Calculated properties

Within DFT (PBE), ordered SrMo0.5W0.5O4 in I-4 is found to have a cell volume (24 atoms) of 362.6 Å³. Within r2SCAN+rVV10, HgCd2Te3 in Cmc21 is found to have a cell volume of 832.1 Å³ and a number of atoms in the cell of 24. CsYCdSe3 in Cmcm was studied in r2SCAN+rVV10, where its cell volume (24 atoms) equals 745.4 Å³. Ba2Au6GaAl in C2/m was studied in r2SCAN meta-GGA, where its cell volume equals 492.6 Å³, its number of formula units Z equals 2 and its volume per atom equals 24.63 Å³. I2Br in C2 was studied in MACE-MPA-0+D3(BJ) (machine-learned potential), where its cell volume equals 493.9 Å³ and its number of atoms in the cell equals 12. Within r2SCAN+rVV10, NaLiF2 in P-4m2 is found to have a cell volume of 50.32 Å³ and a number of formula units Z of 1. Zr2Hg3Cd3 in R-3m was studied in r2SCAN meta-GGA, where its cell volume (hexagonal axes) equals 508.3 Å³ and its number of formula units Z equals 3. Within PET-OMat-S (machine-learned potential), ZnRh3 in P-6m2 is found to have a cell volume (4 atoms) of 56.24 Å³.